We ran r2SCAN on tetragonal LaPaB8 [P4_2/mnm, tetragonal] and found that its formation energy from the elements is -0.61 eV atom⁻¹.
We ran r2SCAN on Mg5Pd6Pt [Immm] and found that its Bader partial charge averaged over Mg sites is 1.59 e, its Bader partial charge averaged over Pd sites is -1.17 e and its Bader partial charge averaged over Pt sites is -0.94 e.
We ran r2SCAN on the (211) facet of tetragonal Nb2WB2 [P4/mbm, tetragonal] and found that its WF is 4.15 eV.
We ran r2SCAN+rVV10 on MgPd2Si [Cmcm] and found that its G is 52 GPa and its E is 138 GPa.
When PtGe2 [Pnnm] is calculated with r2SCAN, the αa (300 K) is -1.2 ppm/°C, the coefficient of linear thermal expansion (CLTE) parallel to b at 300 K is -1.2 ppm/°C and the coefficient of thermal expansion (CTE) in the c direction at 300 K is 45.0 ppm/°C.
When trigonal BaGeIrO6 [P312, trigonal] (for T = 600 K) is calculated with r2SCAN, the ω at 50% κph accumulation is 60 cm-1 and the ω at 90% κph accumulation is 173 cm-1.
We ran r2SCAN on rhombohedral SrCo12B6 [R-3m, rhombohedral] and found that its Sr 4d PDOS at EF (states/eV/Sr atom) is 0.16, its Co 3d PDOS at EF (states/eV/Co atom) is 0.60 and its B 2p PDOS at EF (states/eV/B atom) is 0.14.
We ran r2SCAN on monoclinic La3Co2Si3 [P2_1/m, monoclinic] and found that its principal component of the electric field gradient at the cobalt site is -2.22 ×10²¹ V/m², its Co quadrupolar asymmetry parameter ηQ is 0.63, its magnitude of the Co quadrupole coupling constant is 22.6 MHz and its highest pure quadrupole resonance frequency of cobalt is 4.64 MHz.
When trigonal CdTaSbO6 [P-31c, trigonal] is calculated with r2SCAN, the hole effective mass in the ab plane is 2.7 m_0 and the effective hole mass along the crystallographic c axis is 2.6 m_0.
When monoclinic MgRh6Cu [C2/m, monoclinic] is calculated with r2SCAN, the G is 102 GPa, the E is 264 GPa, the Poisson ratio (ν) is 0.30, the theoretical density is 10.7 g cm⁻³, the bulk modulus (K) is 222 GPa and the universal anisotropy index A^U is 0.63.
When TlNiTeO6 [P42nm] is calculated with r2SCAN+U, the me* (DOS) is 7.9 m_0, the effective density of states in the conduction band at 300 K is 5.6e+20 cm⁻³, the energy distance to the next-lowest conduction band with the same spin orientation is 0.00 eV, the hole effective mass mp* is 3.5 m_0, the hole density-of-states effective mass is 3.0 m_0 and the hole effective density of states (Nv) at 300 K is 1.3e+20 cm⁻³.
We ran RPA+ on HSE06's orbitals on diffusion of the N_{O}-V_{O} complex in HfO2 (hafnium dioxide) (monoclinic, singly positive) (remark: this method missed its lab check) and found that its migration barrier along [1 -1 0] is 2.39 eV.
When monoclinic Li3Tl3CrBr8 [C2/m, monoclinic] is calculated with r2SCAN+U+rVV10, the effective electron mass in the b direction is 1.5 m_0, the electron effective mass along [001] is 2.3 m_0 and the electron effective mass perpendicular to the bc plane is 22 m_0.
We ran r2SCAN+rVV10 on cubic Cs2KGdAt6 [Fm-3m, cubic] and found that its magnitude of the Gd spin magnetic moment with spin-orbit coupling is 6.99 μB and its net spin moment with SOC is 6.99 μB per formula unit.
When cubic Sc2Ni2O7 [Fd-3m, cubic] is calculated with r2SCAN, the formation energy from the elements is -2.29 eV atom⁻¹.
When rhombohedral Mg2InSbO6 [R3, rhombohedral] is calculated with r2SCAN, the bulk modulus B0 is 169 GPa.
We ran r2SCAN on tetragonal Pd4Bi3 [I4/mmm, tetragonal] and found that its absorption cross section per unit volume of a small sphere in water from 400 to 700 nm is 17 μm²/μm³ and its absorption cross section per unit volume of a small sphere in water from 700 to 1350 nm is 4.1 μm²/μm³.
When LaY3Co [Pm-3m] is calculated with r2SCAN, the principal component of the electric field gradient at the lanthanum site is 0.00 ×10²¹ V/m², the principal component of the electric field gradient at the yttrium site is -11.3 ×10²¹ V/m², the Y quadrupolar asymmetry parameter ηQ is 0.00 and the principal component of the electric field gradient at the cobalt site is 0.00 ×10²¹ V/m².
When the Zn_{Ga} defect in cubic ordered Ga0.75Al0.25P [P-43m, cubic] is calculated with a hydrogen-like model (on r2SCAN's band mass) (remark: a hydrogen-like estimate), the deepest defect energy level (above the VBM or below the CBM, whichever is closer) is 0.08 eV and the acceptor charge transition level referenced to the VBM is 0.08 eV.
When triclinic TeSe2 [P1, triclinic] is calculated with r2SCAN+rVV10 shifted to the HSE06 gap, the refractive index n (λ → ∞) is 3.87, the high-frequency relative permittivity is 15.0, the 589 nm refractive index is 4.58, the birefringence Δn at long wavelengths is 0.670, the 589 nm birefringence is 1.415 and the threshold energy for direct absorption of 1 per micrometer is 1.15 eV.
When FeB31N32 [C2] is calculated with r2SCAN+rVV10, the theoretical density is 2.41 g cm⁻³ and the atomization energy per atom is 6.82 eV atom⁻¹.
When P63/mmc Os(0001) on C2/c Nb2O5(100) is calculated with r2SCAN+rVV10 (remark: this method failed a lab check: work of separation), the work of interfacial separation is 2.10 J m⁻².
We ran r2SCAN on tetragonal La2PdGa3Ge4 [P-4m2, tetragonal] and found that its worst-axis resistivity scaling figure of merit ρ0 × λ is 88.1 ×10⁻¹⁶ Ω m².
We ran r2SCAN on rhombohedral Pd2AuGe4 [R-3m, rhombohedral] and found that its average QTAIM atomic volume of Pd is 18.0 Å3, its average QTAIM atomic volume of Au is 22.2 Å3 and its average QTAIM atomic volume of Ge is 17.2 Å3.
When the (100) surface of Ti6CSe2 [C2/m] is calculated with r2SCAN, the WF is 4.02 eV.
We ran r2SCAN on orthorhombic LiTlPtO4 [Imma, orthorhombic] and found that its effective electron mass in the b direction is 0.56 m_0, its electron effective mass along [001] is 0.64 m_0 and its effective mass of electrons along the crystallographic a axis is 0.69 m_0.
When a film of YPd3 (100) (Pm-3m) on BaH2 (001) (Pnma), fit 2 is calculated with r2SCAN+rVV10 (remark: this method failed a lab check: work of separation), the work of interfacial separation is 1.80 J m⁻².
We ran r2SCAN+rVV10 shifted to the HSE06 gap on orthorhombic Cs2MgBr3Cl [Immm, orthorhombic] and found that its refractive index n (λ → ∞) is 1.72, its high-frequency relative permittivity is 2.97, its 589 nm refractive index is 1.75, its birefringence Δn at long wavelengths is 0.017, its 589 nm birefringence is 0.019 and its Abbe number Vd is 39.
When the (001) facet of orthorhombic Pd8AuIn2 [Immm, orthorhombic] (d_slab = 12.0 Å) is calculated with PET-OMat-S (machine-learned potential), the E_surf is 1.31 J m⁻².
When orthorhombic La4As2TeS [Imma, orthorhombic] is calculated with r2SCAN+rVV10, the plasma frequency is 3.44 eV, the square root of the mean-square Fermi velocity is 5.83 ×10⁵ m/s, the ρλ is 25.7 ×10⁻¹⁶ Ω m², the lowest plasma frequency ωp is 3.36 eV, the largest principal plasma frequency is 3.57 eV and the resistivity–mean free path product along the best axis is 24.4 ×10⁻¹⁶ Ω m².
We ran HSE06 on the O_{i} defect in a-Si0.3333O0.6667 (remark: this method missed its lab check; a learned potential made the glass; HSE06 spreads holes too much in silica; often inside a band) and found that its site-to-site standard deviation of the vertical transition level (0 → +1) relative to the valence band maximum is 0.04 eV and its site-to-site standard deviation of the vertical transition level (-1 → -2) relative to the valence band maximum is 0.29 eV.
We ran r2SCAN on orthorhombic BaAg2SnS4 [I222, orthorhombic] (remark: signs depend on the cell's orientation) and found that its ionic contribution to the clamped EO tensor element r41 is 4.13 pm/V, its ionic contribution to the clamped EO tensor element r52 is 3.34 pm/V and its ionic contribution to the clamped EO tensor element r63 is 1.71 pm/V.